Computed values

Task: estimate the BEEF-vdW result for Pt₂AgIn₄ in R3̄m, No. 166.
Answer: unit cell volume (hexagonal axes, Z = 3) 495.0 Å³

Q: What does GGA-PBE give for W₂MoO₉ in Cmmm, No. 65?
A: The unit cell volume (24 atoms) is 363.9 Å³.

Task: estimate the r²SCAN result for Y₂InN₃ in P4/mmm, No. 123.
Answer: volume of the unit cell 168.8 Å³, number of atoms in the cell 12 and volume per atom 14.07 Å³

Task: estimate the r²SCAN result for V4WC4N in R-3m.
Answer: conventional cell volume (hexagonal axes, Z = 3) 275.4 Å³ and volume per atom 9.180 Å³